First-principles data

Compound; Space group; Functional; Result
hexagonal Hf2InN; P63/mmc; r2SCAN; "single-crystal elastic constant C11 288 GPa; single-crystal elastic constant C12 73.7 GPa; single-crystal elastic constant C13 108 GPa; single-crystal elastic constant C33 249 GPa; single-crystal elastic constant C44 101 GPa"
orthorhombic AgCaGa2; Pnma; r2SCAN; "color coordinate L* 80; a* coordinate in CIELAB color space -3; b* coordinate in CIELAB colour space -3; chroma C* 4"